DFT results

Calculations on YCu4Ge2 (P42/mnm) with DFT (r2SCAN) yield an unscreened intraband plasma energy of 4.00 eV, a lowest bare plasma energy over all polarisations of 3.31 eV, a lowest plasmon energy of 16.16 eV, a plasmonic quality factor −ε1/ε2 at 633 nm of 0.08, a total solar absorptance of an opaque surface of 40 % and a VLT (10 nm film) of 29 %.
Calculations on PaO2F (P3m1) with DFT (r2SCAN) yield a theoretical Eg (direct) of 3.61 eV and a theoretical SOC-corrected band gap of 2.91 eV.
Calculations on a random solid solution of Bi8Te6.75Se2.25 (R-3m, no. 166) with r2SCAN+rVV10 yield an E_form of -0.27 eV atom⁻¹.
Calculations on Mg4Pt5Ga (P4/mmm, no. 123) with DFT (r2SCAN) (remark: metallic, and in good metals electrons carry most of the heat) yield a K/μ of 2.46, a longitudinal speed of sound of 4.25 km s⁻¹, a transverse sound velocity of 2.18 km s⁻¹, an average sound speed v_avg of 2.45 km s⁻¹, a Debye characteristic temperature of 293 K and a minimum lattice thermal conductivity of 0.78 W/mK.
Calculations on Ba2Mg4Cu2ZnCd (P4mm, no. 99) with r2SCAN+rVV10 yield an E_form of -0.08 eV atom⁻¹.
With r2SCAN+rVV10, we obtain for Ba6BiP2Br3 (C2/m, no. 12) an electron occupation of the 3p subshell per phosphorus atom of 5.0, a P 3p-band center vs. VBM (occupied states) of -1.03 eV, an electron occupation of the 4p subshell per bromine atom of 5.8 and a Br 4p-band center vs. VBM (occupied states) of -4.74 eV.
Calculations on Ti2Pd5Pt5 (C2/m, no. 12) with DFT (r2SCAN) yield a Drude plasma energy ħΩ_p of 3.12 eV, an rms Fermi velocity ⟨v_F²⟩^(1/2) of 2.72 ×10⁵ m/s, a figure of merit ρ0λ of 15.4 ×10⁻¹⁶ Ω m², a lowest Drude plasma frequency of 2.91 eV, a maximum Drude plasma frequency of 3.25 eV and a ρλ along the most favorable axis of 13.8 ×10⁻¹⁶ Ω m².
With r2SCAN+rVV10, we obtain for C15H11ClO (P-1, no. 2) a second-order elastic constant C44 of 5.3 GPa, a second-order elastic constant C55 of 8.4 GPa, a second-order elastic constant C66 of 4.8 GPa, a second-order elastic constant C14 of -1.5 GPa, a second-order elastic constant C15 of -0.6 GPa and a second-order elastic constant C16 of -0.5 GPa.